Sn$_{2}$PtS$_{3}$Se$_{3}$ (No. 156) by PET-OMat-S+D3(BJ) (machine-learned potential) -> unit cell volume 197.8 Å³, number of formula units Z 1
SnSi$_{8}$C (No. 8) by GFN1-xTB (tight binding) -> cell volume V (20 atoms) 400.5 Å³